{"formula": "Sc2Ru2In", "sg": "#71", "xc": "r2SCAN", "CIELAB lightness": 78, "colour parameter a*": 1, "color parameter b*": 0.00, "chroma C*": 2}
{"formula": "NiRh3Al4", "sg": "P4/mmm", "xc": "r2SCAN", "CIELAB lightness": 73, "colour parameter a*": 2, "color parameter b*": 4, "chroma C*": 5}
{"formula": "NbIrZn", "sg": "#189", "xc": "r2SCAN", "CIELAB lightness": 80, "colour parameter a*": -1, "color parameter b*": 3, "chroma C*": 3}
{"formula": "Zr4PN2", "sg": "Cmcm", "xc": "r2SCAN", "CIELAB lightness": 79, "colour parameter a*": -3, "color parameter b*": 4, "chroma C*": 5}